Computed values

Within r²SCAN, pre-perovskite PTO (PbTiO3) is found to have an entropy of lattice vibrations at 50 K of 15.0 J/(mol K), an entropy of lattice vibrations at 100 K of 39.0 J/(mol K), an entropy of lattice vibrations at 200 K of 84.5 J/(mol K), an entropy of lattice vibrations at 298 K of 121.0 J/(mol K), an entropy of lattice vibrations at 600 K of 197.0 J/(mol K) and an entropy of lattice vibrations at 1000 K of 258.5 J/(mol K). Experiment gives PbTiO3 (macedonite, P4mm) a standard entropy of 111.9 J/(mol K) (298.15 K).
MnRh<sub>2</sub>Te<sub>2</sub>Se<sub>2</sub> (C2/m) was studied in r²SCAN, where its heat capacity C<sub>v</sub> at 50 K equals 58.1 J/(mol K), its heat capacity C<sub>v</sub> at 100 K equals 121.8 J/(mol K), its heat capacity C<sub>v</sub> at 200 K equals 158.2 J/(mol K), its heat capacity C<sub>v</sub> at 298 K equals 166.6 J/(mol K), its heat capacity C<sub>v</sub> at 600 K equals 172.9 J/(mol K) and its heat capacity C<sub>v</sub> at 1000 K equals 173.6 J/(mol K).